Calculated properties

We ran DFT (r2SCAN) on YNiIO₆ [#149] and found that its splitting between the top valence band and the next same-spin band is 0.01 eV. We ran r2SCAN+SOC on neutral V_{Ta} (site 1 of 3) in HfTa₅C₅ [#12] (periodic cell with 33 atoms) and found that its density of electronic states g(E) within roughly 0.4 eV on either side of the Fermi level is 0.274 states/eV per atom.